Hf$_{2}$Ru in P-3m1, No. 164; PBEsol+DMFT; γ: 10.278 mJ/(mol K²)
Ni3Ag in Pm-3m; PBEsol+DMFT; γ: 70.48 mJ/(mol K²)
Hf$_{2}$Nb$_{2}$CN$_{3}$ in P4/mmm, No. 123; PBEsol+DMFT; γ: 8.528 mJ/(mol K²)
V$_{4}$CuTe$_{8}$(001) in F-43m, No. 216, 5.4 Å film; PBEsol+DMFT; γ: 165.8 mJ/(mol K²)
Y$_{2}$Co$_{4}$Si$_{3}$P in P4mm, No. 99, +1% uniaxial strain along [110]; PBEsol+DMFT; γ: 25.27 mJ/(mol K²)
CoNi$_{5}$ in P4/mmm, No. 123; PBEsol+DMFT; γ: 117.66 mJ/(mol K²)
AlVSe$_{4}$ in P2/m, No. 10, on the lattice of AlTaSe4; PBEsol+DMFT; γ: 11.622 mJ/(mol K²)
Ti$_{2}$Cr$_{2}$C$_{3}$(001) in C2/m, No. 12, 4.8 Å film; PBEsol+DMFT; γ: 16.282 mJ/(mol K²)
WIr$_{3}$Co$_{2}$ in C2/m, No. 12, -2.25% uniaxial strain along [001]; PBEsol+DMFT; γ: 23.370 mJ/(mol K²)
Ti2InAlC in P4/mmm; PBEsol+DMFT; γ: 10.395 mJ/(mol K²)
CoNi in P-3m1, No. 164; PBEsol+DMFT; γ: 29.32 mJ/(mol K²)
HfTi$_{2}$ in P-62m, No. 189; PBEsol+DMFT; γ: 7.365 mJ/(mol K²)
Ba$_{4}$CuAgAu$_{2}$O$_{8}$ in I4/mmm, No. 139, at 5 GPa; PBEsol+DMFT; γ: 24.61 mJ/(mol K²)
Heusler TmPd₂Sn, (110) slab, 4.7 Å thick; PBEsol+DMFT; γ: 3.820 mJ/(mol K²)
CrAl3Ga in R-3m; PBEsol+DMFT; γ: 0.580 mJ/(mol K²)
CaNiAsN in P4/nmm, (100) surface, 7.3 Å film; PBEsol+DMFT; γ: 2.876 mJ/(mol K²)
V5S2 in I4/mmm; PBEsol+DMFT; γ: 15.309 mJ/(mol K²)
CoTi2Se4 in C2/m; PBEsol+DMFT; γ: 27.468 mJ/(mol K²)
V$_{4}$WC$_{4}$P in R-3m, No. 166; PBEsol+DMFT; γ: 21.44 mJ/(mol K²)
Pd$_{3}$TeSe$_{5}$ in P3m1, No. 156, on the lattice of Pt3TeSe5; PBEsol+DMFT; γ: 9.873 mJ/(mol K²)
L12 titanium trialuminide (TiAl3) in Pm-3m, No. 221, -2% uniaxial strain along [110]; PBEsol+DMFT; γ: 5.880 mJ/(mol K²)
LaAuNiZn in R3m; PBEsol+DMFT; γ: 6.368 mJ/(mol K²)
Zr$_{2}$NbRuN$_{4}$ in Pmm2, No. 25; PBEsol+DMFT; γ: 14.008 mJ/(mol K²)
YTi3B8 in P6/mmm; PBEsol+DMFT; γ: 5.29 mJ/(mol K²)